First-principles data

DFT-r2SCAN gives LiPd2In (space group I4/mmm) a distance to the convex hull of 0.0 meV per atom, an E<sub>coh</sub> of 3.68 eV/atom, an electronic density of states at the Fermi level N(E<sub>F</sub>) of 0.23 per eV per atom, a Sommerfeld parameter γ from the bare DOS at E<sub>F</sub> of 2.12 mJ/(mol K²) and a theoretical density of 8.96 g/cc.